Br2 Cs2 I4 Th1 [C2/m] was studied in DFT-PBEsol, where its unit cell volume (18 atoms) equals 784.9 Å³ and its volume per atom equals 43.60 Å³.
monoclinic hafnium(IV) oxide was studied in PET-OMAD-S (machine-learned potential), where its unit cell volume (12 atoms) equals 135.9 Å³.
Ba7 Bi8 O24 [I-4] was studied in DFT (r2SCAN), where its volume of the conventional unit cell equals 1290 Å³ and its number of formula units Z equals 2.
Within DFT (r2SCAN), Ba3 Pb1 Sn3 Zn2 [Cm] is found to have a unit cell volume of 599.9 Å³ and a number of atoms in the cell of 18.